Calculated properties

formula & symmetry & functional & formation enthalpy [eV per atom] \\
\hline
KSr$_{2}$PuCl$_{8}$ & P2/m & r²SCAN+rVV10 & -2.61 \\
Sr$_{3}$Fe$_{2}$Cu$_{2}$As$_{4}$ & P2/c & DFT (r2SCAN) & -0.76 \\